DFT results

Task: estimate the r2SCAN meta-GGA result for intermetallic HfNbMn [Imma, No. 74].
Answer: field gradient Vzz (Hf) -4.56 ×10²¹ V/m², field gradient's asymmetry (Hf) 0.76, quadrupole coupling size (Hf) 372 MHz, highest NQR line (Hf) 74.8 MHz, field gradient Vzz (Nb) 7.59 ×10²¹ V/m² and field gradient's asymmetry (Nb) 0.48

Q: What does r2SCAN meta-GGA give for Mn2Ru(CN)6 [P-31m]?
A: The distance to the next valence band of its spin is 0.00 eV.

Task: estimate the r2SCAN meta-GGA result for yttrium gold aluminum germanide (Y2Au3Al4Ge) [P-4m2, No. 115].
Answer: mean interband ε2 from 800 to 2500 nm 34

Task: estimate the r2SCAN meta-GGA result for tungsten silicide (W9Si) [P4/nmm, No. 129] (spin polarization neglected).
Answer: volume 15.5 Å³ per atom